DFT results

Within PET-OMat-S (machine-learned potential), zinc sulphide (space group P3m1) is found to have a unit cell volume (Z = 8) of 323.3 Å³.